Computed values

r2SCAN+rVV10 run on RbYMnTe3 [Cmcm, No. 63] finished: distance to the next valence band of its spin = 0.00 eV
DFT-r2SCAN run on PdRuF6 [P-31c, No. 163] finished: distance to the next valence band of its spin = 0.01 eV
DFT-r2SCAN run on La2MnN3 [Immm, No. 71] finished: distance to the next valence band of its spin = 0.03 eV
DFT-r2SCAN run on Zn2MnN3 [Cmc21] finished: distance to the next valence band of its spin = 0.40 eV
DFT-r2SCAN run on Ra2AgF8 [Immm, No. 71] finished: distance to the next valence band of its spin = 0.12 eV
DFT-r2SCAN run on GdBiO3 [R-3, No. 148] finished: distance to the next valence band of its spin = 0.09 eV
DFT-r2SCAN run on Mg2GaCr3S8 [R-3m, No. 166] finished: distance to the next valence band of its spin = 0.00 eV
r2SCAN+U+rVV10 run on Al2TiI4Br4 [C2/m, No. 12] finished: distance to the next valence band of its spin = 0.08 eV
DFT-r2SCAN run on Li2MnHfS4 [P2/m] finished: distance to the next valence band of its spin = 0.56 eV
r2SCAN+rVV10 run on CsCoZrSe3 [P21/m] finished: distance to the next valence band of its spin = 0.25 eV
DFT-r2SCAN run on Cu2O(PO4) [Pnnm, No. 58] finished: distance to the next valence band of its spin = 0.00 eV